crystal & symmetry & theory & cell volume V [Å³] & number of atoms in the cell \\
\hline
tetragonal Sr₂Ba & I4/mmm & r2SCAN meta-GGA & 360.7 & 6 \\